Simulation summary

compound, symmetry, system, theory, remark, thermopower S with 1e+18 carriers/cm³ at 600 K [uV/K], thermopower S with 1e+19 carriers/cm³ at 600 K [uV/K], thermopower S with 1e+20 carriers/cm³ at 600 K [uV/K], thermopower S with 1e+21 carriers/cm³ at 600 K [uV/K]
Ag2SrBaP2, P-3m1, electron carriers, r2SCAN+SOC, "The undoped crystal's own electrons and holes change the coefficient by 10 μV/K or more up to 10¹⁹ per cm³ at 600 K and up to 10²⁰ at 900 K, and the second set's often at heavier doping and lower temperature too. Those values, of which some even have their sign reversed, hang on the gap, and on giving electrons and holes the same relaxation time. r2SCAN usually makes a gap too narrow. HSE06 gives these bands a gap of 0.72 eV", 97, -384, -295, -107